- SrCa2Zn8Ga (R-3m): HSE06 hybrid DFT unit cell volume (hexagonal axes, Z = 3) 713.7 Å³
- AlSc₃N₄ (Pm-3m, cubic): DFT (PBEsol) unit cell volume 84.47 Å³, number of formula units Z 1, volume per atom 10.56 Å³
- Ga₃In₄N₆As (R3m, rhombohedral): PET-OMat-S (machine-learned potential) unit cell volume (hexagonal axes, 42 atoms) 667.3 Å³
- orthorhombic CrB: MACE-MPA-0 (a learned potential that was trained on PBE), at its own relaxed structure and not DFT's unit cell volume 66.00 Å³, number of formula units Z 4